TiZr2HfO8 (#25) by SevenNet-l3i5+D3(BJ) (machine-learned potential) -> unit cell volume 132.2 Å³, number of formula units Z 1
Lu3Hf2N5 (I4/mmm) by r2SCAN -> unit cell volume (20 atoms) 248.6 Å³
Al2Ga3InN6 (#156) by PBEsol -> unit cell volume (Z = 1) 140.5 Å³
C15 lanthanum dialuminide by r2SCAN -> unit cell volume 535.4 Å³, number of atoms in the cell 24, volume per atom 22.31 Å³
strontium mononitride (SrN) (#12) by r2SCAN -> unit cell volume 341.9 Å³, number of formula units Z 8
In3TiRh4 (P4/mmm) by PBEsol -> unit cell volume 126.0 Å³, number of atoms in the cell 8, volume per atom 15.75 Å³
Ga2PSb (P-4m2) by PET-OMAD-S (machine-learned potential) -> unit cell volume (4 atoms) 96.04 Å³
NiRhV6 (#200) by r2SCAN -> unit cell volume 103.4 Å³, number of formula units Z 1, volume per atom 12.93 Å³
Hf3Co2RhSn3 (P-62m) by r2SCAN -> unit cell volume 160.8 Å³, number of atoms in the cell 9
Pb2STe (#2) by PET-OMat-S (machine-learned potential) -> unit cell volume 248.4 Å³, number of atoms in the cell 8
samarium dioxycarbonate (Sm2O2(CO3)) (#63) by r2SCAN -> unit cell volume 415.4 Å³, number of atoms in the cell 32
Y4PS2 (#12) by r2SCAN -> unit cell volume (Z = 2) 338.4 Å³
TiCuSbS4 (#62) by r2SCAN+rVV10 -> unit cell volume (28 atoms) 570.4 Å³
ZrTe2S6 (C2/m) by PET-OMat-S+D3(BJ) (machine-learned potential) -> unit cell volume (18 atoms) 425.9 Å³
GaNaTe2 (#156) by r2SCAN+rVV10 -> unit cell volume (4 atoms) 124.8 Å³
InNiIrSc (#216) by TPSS -> unit cell volume (Z = 4) 256.7 Å³
TaNi3 (Fm-3m) by PBEsol -> unit cell volume 193.2 Å³, number of atoms in the cell 16
rock salt silver(I) bromide by PBE -> unit cell volume (Z = 4) 202.6 Å³, volume per atom 25.32 Å³
TaOS (Pmmn) by r2SCAN+rVV10 -> unit cell volume 102.1 Å³, number of atoms in the cell 6
Li2InGaSe2Te2 (P1) by PBEsol -> unit cell volume 439.1 Å³, number of formula units Z 2, volume per atom 27.44 Å³
Hf5Mn4Ga (P4/mmm) by MACE-MPA-0 (machine-learned potential) -> unit cell volume (10 atoms) 164.8 Å³
PbSnGe2Si20 (#1) by PBE -> unit cell volume (24 atoms) 526.0 Å³, volume per atom 21.92 Å³
PbPtAsO6 (#149) by r2SCAN+rVV10 -> unit cell volume 111.4 Å³, number of atoms in the cell 9, volume per atom 12.37 Å³
Pd4Pu3 (#148) by r2SCAN -> unit cell volume (hexagonal axes) 904.3 Å³, number of atoms in the cell 42, volume per atom 21.53 Å³
Hf2Ge (#140) by PET-MAD-S 1.6 (machine-learned potential) -> unit cell volume 229.3 Å³, number of formula units Z 4
CoDySi (#62) by PET-OMat-S (machine-learned potential) -> unit cell volume (Z = 4) 199.0 Å³
Pb4C3Ge (#8) by PBEsol -> unit cell volume 324.6 Å³, number of formula units Z 2
CuCaP2O7 (#14) by r2SCAN+D4 -> unit cell volume (Z = 4) 510.4 Å³
Zr6Ti4Al3Sb3 (P-62m) by r2SCAN -> unit cell volume 318.1 Å³, number of formula units Z 1
CuPt3Sn4Te4 (P1) by rev-vdW-DF2 -> unit cell volume (Z = 1) 282.2 Å³
Lu2CaSbN (#123) by r2SCAN+SOC -> unit cell volume (5 atoms) 104.1 Å³
titania (TiO2) (#162) by r2SCAN+U+rVV10 -> unit cell volume 91.44 Å³, number of formula units Z 3